Calculated properties

According to DFT-r2SCAN, La2Ag3Zn2 (Cmcm) has a volume of the unit cell (28 atoms) of 645.4 Å³.
At the PET-OMat-S (machine-learned potential) level, sodium iridium bromide (Na₂IrBr₆) (Fm-3m) shows a unit-cell volume (Z = 4) of 1075 Å³ and a volume per atom of 29.86 Å³.
According to SevenNet-l3i5+D3(BJ) (machine-learned potential), SiO2 (P3121) has a volume of the conventional unit cell of 113.5 Å³ and a number of formula units Z of 3.
According to PET-OMat-S (machine-learned potential), In4Sn4Bi3Sb (P-43m) has a volume of the unit cell (Z = 1) of 415.1 Å³ and a volume per atom of 34.59 Å³.